First-principles data

r2SCAN + SOC predicts that MgPoO3 (Pnma) has a r2SCAN gap with the coupling of 2.95 eV. r2SCAN + SOC predicts that CaSn2S5 (Pmmn) has a r2SCAN gap with the coupling of 1.60 eV.